DFT results

At the r2SCAN level, Ag2ZnBi (P4/mmm) shows a density of states at the Fermi level with spin-orbit coupling of 0.33 per eV per atom.
According to r2SCAN shifted to the HSE06 gap, Rb₃LuSb₂O₆ (P3̄m1) has an E_onset (direct absorption, α = 1/μm) of 4.11 eV, a calculated absorption threshold measured from the band-gap energy of 0.38 eV, an E_onset (direct absorption, α = 10/μm) of 4.40 eV, an absorption coefficient at 589 nm from direct transitions of 0.00 per μm and an ideal solar cell efficiency η (thickness L = 0.5 μm, direct absorption) of 0.0 %.
At the r2SCAN level, Zr₄GaC₂S (P6̄m2) shows a modulus of elasticity in shear of 108 GPa, a modulus of elasticity of 262 GPa, a Poisson's ratio σ of 0.21, a mass per unit volume of 6.26 g/cm³, a K of 150 GPa and an elastic anisotropy index Aᵁ of 0.02.
At the r2SCAN+U level, TlNiMo₂O₈ (P3̄m1) shows an EFG tensor eigenvalue V_zz for Tl of -21.0 ×10²¹ V/m², a Tl-site field-gradient asymmetry parameter of 0.18, an EFG tensor eigenvalue V_zz for Ni of 0.53 ×10²¹ V/m², a Ni-site field-gradient asymmetry parameter of 0.06, a Ni quadrupolar coupling magnitude of 2.07 MHz and a highest-frequency Ni NQR line of 1.04 MHz.
At the r2SCAN+U level, 6H-Ba₃NiRu₂O₉ shows a minimum Ru–O interatomic distance of 1.90 Å, a minimum Ni–O interatomic distance of 2.07 Å and a minimum Ba–O interatomic distance of 2.88 Å.
At the HSE06 level, ordered BeSn₀.₅Ge₀.₅P₂ (I4̄) ((001) biaxial strain, ε_∥ = -1.5%, ε_⊥ = 0) shows a calculated minimum vertical band gap of 1.791 eV, an energy relative to the unstrained structure of 5.481 meV atom⁻¹ and a half-trace of the in-plane stress tensor (compression negative) of -3.258 GPa.
According to MS-B86bl, Ti₂Ag (I4/mmm) has an average DOS within approximately ±0.2 eV of the Fermi level of 0.526 states/eV per atom and an average band velocity magnitude at E_F of 3.856 10⁵ m/s.
According to r2SCAN, Be3HgS4 (P-43m) has a lowest optical-branch frequency at the BZ center (negative for an imaginary mode) of 87.01 1/cm.
According to optPBE-vdW, TiTeSe₂S₂ (P1̄) (+1.2% biaxial strain parallel to (100)) has an energy relative to the unstrained structure of 1.284 meV atom⁻¹ and a half-trace of the in-plane stress tensor (compression negative) of 0.787 GPa.
According to r2SCAN, ordered In₀.₅GaAl₀.₅O₃ (C2/c) has an EFG tensor eigenvalue V_zz for In of 7.81 ×10²¹ V/m², an In-site field-gradient asymmetry parameter of 0.67, an In quadrupolar coupling magnitude of 146 MHz, a highest-frequency In NQR line of 23.4 MHz, an EFG tensor eigenvalue V_zz for Ga of -4.70 ×10²¹ V/m² and a Ga-site field-gradient asymmetry parameter of 0.31.
At the r2SCAN+U level, KCaCrF₆ (P3̄1c) shows an EFG tensor eigenvalue V_zz for K of -0.53 ×10²¹ V/m², a K-site field-gradient asymmetry parameter of 0.00, a K quadrupolar coupling magnitude of 0.767 MHz, a highest-frequency K NQR line of 0.383 MHz, an EFG tensor eigenvalue V_zz for Ca of 3.24 ×10²¹ V/m² and a Ca-site field-gradient asymmetry parameter of 0.00.
At the PET-OMAD-S (machine-learned potential) level, Hf₂Pt₂AlSb (I4̄2d) shows a formation energy from the elements of -0.99 eV atom⁻¹.